## α-CoSO4
r²SCAN+U results
magnetic moment per formula unit: 0.00 μB

## Au2RbPO4 (space group I-42d, tetragonal)
r²SCAN results
magnetic moment per formula unit: 0.00 μB